formula & symmetry & theory & result \\
\hline
TiMoFe4 & F-43m & r²SCAN & volume dependence of the magnetic moment, ∂ln m/∂ln V 1.41; incompressibility K 163 GPa \\
Ti$_{3}$N$_{2}$ & R-3c & r²SCAN & calculated bandgap energy 0.00 eV \\